Within DFT-r2SCAN, monoclinic GaNbO<sub>4</sub> (space group P2/c) is found to have a binding energy E<sub>b</sub> of the Frohlich hole polaron of 287 meV and a large-polaron binding energy for electrons of 196 meV.